{"formula": "SrNi3Ge2", "sg": "P63/mmc", "case": "(10-11) surface, ending in Ge (out of SrNiGe) over Ni and Ni", "xc": "r2SCAN", "work function φ [eV]": 3.99}
{"formula": "Zr2Fe12As7", "sg": "Pm", "xc": "r2SCAN", "zirconium 4d density of states at the Fermi energy per eV per zirconium atom": 0.53, "iron 3d density of states at the Fermi energy per eV per iron atom": 0.57, "arsenic 4s density of states at the Fermi energy per eV per arsenic atom": 0.012, "arsenic 4p density of states at the Fermi energy per eV per arsenic atom": 0.093}
{"formula": "CuNiSe2", "sg": "P-1", "xc": "r2SCAN", "hyperbolic window width [eV]": 0.00, "mean imaginary part of the interband dielectric function from 800 to 2500 nm": 34}
{"formula": "Ca3GaAs3", "sg": "P63/m", "xc": "r2SCAN+rVV10", "rigidity modulus [GPa]": 24.7, "Young's modulus (Y) [GPa]": 62.1, "Poisson coefficient": 0.26, "crystal density [g/cm^3]": 3.57, "B [GPa]": 43.0, "elastic anisotropy (universal index)": 0.38, "observed": "Ca3GaAs3 (orthorhombic, Pnma): density 4.02 g/cm³ (calculated from X-ray cell)"}
{"formula": "Y2IrGe2", "sg": "C2/m", "xc": "r2SCAN", "energy release (−ΔE) on reactive uptake of N2 [eV per molecule]": 4.66, "first-step gravimetric N2 capacity [%]": 2.7}
{"formula": "Sr2CoMoO6", "sg": "P21/c", "xc": "HSE06", "largest sphere-integrated Co moment magnitude [Bohr magnetons]": 2.63}
{"formula": "Ge", "case": "H_i–C_Ge complex", "xc": "HSE06", "remark": "at or just beyond a band edge in HSE06", "(0/+) defect level above the top of the valence band [eV]": 0.01, "donor ionization energy (0/+) [eV]": 0.74}
{"formula": "CuNiO2", "sg": "C2/m", "case": "+0.5% biaxial strain in the (001) plane", "xc": "PBEsol", "min. optical phonon freq. at Γ (imag. as negative) [1/cm]": 126.8}
{"formula": "YVN2", "sg": "R-3m", "case": "on the lattice of YTaN2", "xc": "BLYP", "near-Fermi-level density of states (DOS, window half-width ≈ 0.2 eV) [states/eV per atom]": 0.668, "average Fermi velocity [10⁵ m/s]": 2.270}
{"formula": "Fr2ZrS3", "sg": "Cmcm", "xc": "HSE06", "computed min. direct gap [eV]": 2.76, "bandgap calculated with spin–orbit coupling (SOC) [eV]": 2.76, "computed direct band gap with SOC [eV]": 2.76}
{"formula": "Pr(HCO2)3", "sg": "R3m", "xc": "r2SCAN", "remark": "signs depend on the cell's orientation", "ionic contribution to the Pockels coefficient r22 [pm/V]": -1.59, "ionic contribution to the Pockels coefficient r51 [pm/V]": -1.90, "ionic contribution to the Pockels coefficient r33 [pm/V]": 0.82, "ionic contribution to the Pockels coefficient r13 [pm/V]": -0.75}
{"formula": "Sc5CoPd4", "sg": "P4/mmm", "xc": "r2SCAN with spin–orbit coupling", "magnetic anisotropy energy density [MJ/m³]": -0.013, "magnetic anisotropy ΔE [meV per magnetic atom]": -0.015}
{"formula": "Mg3PtAu2", "sg": "P4/mmm", "xc": "r2SCAN", "highest phonon energy ħω_max [meV]": 38}
{"formula": "ordered Au3In0.5Ga0.5", "sg": "P4/mmm", "xc": "r2SCAN", "remark": "metallic, and in good metals electrons carry most of the heat", "B/G": 15.7, "longitudinal acoustic velocity [km s⁻¹]": 2.98, "transverse sound velocity [km s⁻¹]": 0.72, "average sound velocity [km s⁻¹]": 0.82, "Debye temperature θ_D [K]": 94, "minimal lattice thermal conductivity (k_min) [W/(m K)]": 0.36}
{"formula": "Rb6BiSb", "sg": "P-6m2", "xc": "r2SCAN+rVV10", "electron DOS effective mass [m_0]": 0.13, "N_c at 300 K [cm^-3]": 1.2e+18, "energy separation to the next conduction band [eV]": 2.04, "m_h [m_0]": 2.8, "hole density-of-states effective mass [m_0]": 6.5, "300 K effective density of valence-band states N_V [cm^-3]": 4.1e+20}
{"formula": "LaCuBr4", "sg": "C2/c", "xc": "r2SCAN+rVV10", "average QTAIM atomic volume of La [Å^3]": 21.1, "average QTAIM atomic volume of Cu [Å^3]": 14.9, "average QTAIM atomic volume of Br [Å^3]": 34.4}
{"formula": "RbO(001)/cubic HfO2(110)", "xc": "r2SCAN+rVV10 with HSE06 band edges", "valence band discontinuity ΔE_v (positive if higher in RbO) [eV]": 4.06, "conduction band discontinuity ΔE_c (positive if higher in RbO) [eV]": 2.12}
{"formula": "Cs2NaCrI6", "sg": "P-3m1", "xc": "r2SCAN+U+rVV10", "hole effective mass in the ab plane [m_0]": 0.87, "hole effective mass along the c axis [m_0]": 2.7}
{"formula": "Y4InS2", "sg": "Cmcm", "case": "(100) surface, top layer Y4InS2, then Y4InS2", "xc": "r2SCAN+rVV10", "outward relaxation of surface In atoms relative to the slab center [Å]": -0.06, "outward relaxation of surface S atoms relative to the slab center [Å]": 0.06}
{"formula": "CsRb2MgBr5", "sg": "Immm", "case": "biaxially strained by -0.75% in the (100) plane", "xc": "PBEsol", "total (electronic + ionic) dielectric constant": 7.2}
{"formula": "Nd11Ir4Tl9", "sg": "Cmmm", "case": "(010) surface", "xc": "r2SCAN", "surface energy [J/m^2]": 0.97}
{"formula": "LiEuAsS3", "sg": "P21/c", "xc": "r2SCAN", "interband imaginary permittivity ε″ at 3 eV": 3.4, "interband imaginary permittivity ε″ at 5 eV": 6.2}
{"formula": "Ag2SnGeS4", "sg": "Pmn21", "case": "conduction electrons", "xc": "r2SCAN with spin–orbit coupling", "S (300 K, doping 1e+18 cm⁻³) [μV K⁻¹]": -600, "S (300 K, doping 1e+19 cm⁻³) [μV K⁻¹]": -404, "S (300 K, doping 1e+20 cm⁻³) [μV K⁻¹]": -226, "S (300 K, doping 1e+21 cm⁻³) [μV K⁻¹]": -90}
{"formula": "Pt5AgP2", "sg": "Immm", "xc": "r2SCAN", "optical dielectric constant (real part, 633 nm)": 3.2, "absorptive part ε_2 of the complex permittivity for 633 nm light": 19}